DFT results

trigonal Ag2SrS2 (P-3m1), holes by r2SCAN with spin–orbit coupling → Seebeck coefficient at 600 K (doping 1e+18 per cm³) 722 μV/K, Seebeck coefficient at 600 K (doping 1e+19 per cm³) 524 μV/K, Seebeck coefficient at 600 K (doping 1e+20 per cm³) 330 μV/K, Seebeck coefficient at 600 K (doping 1e+21 per cm³) 154 μV/K
tetragonal ThNBr (P4/nmm), holes by r2SCAN with spin–orbit coupling → Seebeck coefficient at 600 K (doping 1e+18 per cm³) 773 μV/K, Seebeck coefficient at 600 K (doping 1e+19 per cm³) 575 μV/K, Seebeck coefficient at 600 K (doping 1e+20 per cm³) 377 μV/K, Seebeck coefficient at 600 K (doping 1e+21 per cm³) 183 μV/K
orthorhombic RbOH·H2O (Cmc21), holes by HSE06 with spin–orbit coupling (remark: The holes are so heavy that they may hop rather than move in bands, which the calculation assumes) → Seebeck coefficient at 600 K (doping 1e+18 per cm³) 903 μV/K, Seebeck coefficient at 600 K (doping 1e+19 per cm³) 705 μV/K, Seebeck coefficient at 600 K (doping 1e+20 per cm³) 506 μV/K, Seebeck coefficient at 600 K (doping 1e+21 per cm³) 308 μV/K
Mg4Se3S (Pm-3m), holes by HSE06 with spin–orbit coupling → Seebeck coefficient at 600 K (doping 1e+18 per cm³) 672 μV/K, Seebeck coefficient at 600 K (doping 1e+19 per cm³) 474 μV/K, Seebeck coefficient at 600 K (doping 1e+20 per cm³) 282 μV/K, Seebeck coefficient at 600 K (doping 1e+21 per cm³) 126 μV/K